DFT results

In3GaTeSe2S (Cm)
functional: r2SCAN+D3(BJ)
cell volume V: 469.8 Å³
number of atoms in the cell: 16

Rb1 Se4 Sm1 (P4/nbm, #125)
functional: r2SCAN+rVV10
volume of the unit cell: 342.2 Å³
number of formula units Z: 2

C₁₇H₁₉ClO (P1̄, #2)
functional: r2SCAN+rVV10
volume of the conventional unit cell (76 atoms): 685.5 Å³

β-RbCuC₂
functional: DFT-LDA
unit cell volume: 91.91 Å³
number of atoms in the cell: 4

CoSe (cobalt monoselenide) (P6₃/mmc, #194)
functional: MACE-MPA-0 (machine-learned potential)
volume of the conventional unit cell (Z = 2): 60.04 Å³

ilmenite-type lithium metaniobate (R3̄, #148)
functional: GGA-PBE
cell volume (hexagonal axes): 343.9 Å³
number of atoms in the cell: 30

Al5 As2 Sb3 (R3m, #160)
functional: PET-OMAD-S (machine-learned potential)
unit cell volume (hexagonal axes): 797.0 Å³
number of formula units Z: 3

Cs4RbLiO2Se (P4/mmm)
functional: GGA-PBEsol
volume of the conventional unit cell: 302.1 Å³
number of formula units Z: 1

orthorhombic GeS (Pnma)
functional: rev-vdW-DF2
volume of the unit cell (Z = 4): 166.1 Å³

B1 C1 U2 (C2/m, #12)
functional: GGA-PBE
unit cell volume: 219.8 Å³
number of atoms in the cell: 16
volume per atom: 13.74 Å³

ordered Ta₀.₅Nb₀.₅C (R3̄m, #166)
functional: GGA-PBEsol
unit-cell volume (hexagonal axes): 131.9 Å³
number of atoms in the cell: 12

Ag₂PtCl₆ (silver hexachloroplatinate(IV)) (R3̄, #148)
functional: GGA-PBE
cell volume (hexagonal axes, Z = 3): 764.9 Å³
volume per atom: 28.33 Å³

S7 Sc4 Sn1 (P3̄m1, #164)
functional: DFT-LDA
conventional cell volume (Z = 1): 244.0 Å³
volume per atom: 20.33 Å³

Nb1 Ru1 Ti1 (Cmcm, #63)
functional: r²SCAN
cell volume (12 atoms): 188.3 Å³

B2 Ba1 Se6 (C2/m, #12)
functional: r²SCAN
conventional cell volume: 476.8 Å³
number of atoms in the cell: 18

K2 Se3 V1 (Cmc2₁, #36)
functional: GGA-PBE
unit-cell volume (Z = 4): 727.7 Å³

Cl5 H2 In1 (P1, #1)
functional: r2SCAN+D3(BJ)
unit cell volume (Z = 1): 191.9 Å³

PbSnO2 (Cmc21)
functional: rVV10
volume of the unit cell (16 atoms): 301.2 Å³

Al1 Ga1 Li2 Te4 (Pc, #7)
functional: r²SCAN
cell volume V: 481.1 Å³
number of formula units Z: 2
volume per atom: 30.07 Å³

Mo1 N4 Ti3 (R3̄m, #166)
functional: GGA-PBEsol
conventional cell volume (hexagonal axes, 24 atoms): 226.3 Å³

Ge4 Ti1 V1 (F222, #22)
functional: r²SCAN
unit cell volume (24 atoms): 364.1 Å³

Rb2 Te2 (Pbam, #55)
functional: r2SCAN+rVV10
volume of the unit cell (8 atoms): 310.8 Å³

As16 Bi31 Cl1 S31 Tc1 (Pm, #6)
functional: r2SCAN+rVV10
volume of the unit cell (Z = 1): 2046 Å³

Ga1 In1 N4 Y2 (P4̄2m, #111)
functional: GGA-PBE
volume of the unit cell: 128.4 Å³
number of formula units Z: 1
volume per atom: 16.05 Å³

As2 Hf1 Ni2 (I4/mmm, #139)
functional: PET-OMat-S (machine-learned potential)
cell volume (Z = 2): 148.8 Å³

Cs2 In1 Sc1 Te4 (C2, #5)
functional: PET-OMat-S (machine-learned potential)
cell volume: 743.2 Å³
number of formula units Z: 2

Al4 Co1 Ti1 (Amm2, #38)
functional: MACE-MPA-0 (machine-learned potential)
cell volume (12 atoms): 174.8 Å³
volume per atom: 14.57 Å³

S1 Sn1 Te1 (P2/m, #10)
functional: r2SCAN+rVV10
unit-cell volume (6 atoms): 168.3 Å³
volume per atom: 28.05 Å³

fcc neodymium (Fm3̄m, #225)
functional: r²SCAN
cell volume (4 atoms): 142.1 Å³

LiCl (lithium chloride) (P4₂/mnm, #136)
functional: r²SCAN
cell volume V: 170.2 Å³
number of atoms in the cell: 8

Fe7GaN2 (P4/mmm)
functional: PET-OMat-S (machine-learned potential)
cell volume (Z = 1): 108.1 Å³
volume per atom: 10.81 Å³

B2 NdMg
functional: r²SCAN
cell volume V: 59.06 Å³
number of formula units Z: 1
volume per atom: 29.53 Å³